Calculated properties

We ran r²SCAN+U on BiCrWO₆ [P4₂nm, No. 102] and found that its bulk modulus is 182 GPa.
We ran PBEsol on Os4AlSi3 [P4/mmm] and found that its bulk modulus is 292 GPa.